Computed values

| formula | symmetry | method | germanium 4p occupation number per atom | mean energy of the filled germanium 4p states measured from the Fermi level [eV] |
|---|---|---|---|---|
| SmScGe | I4/mmm | DFT-r2SCAN | 3.3 | -2.12 |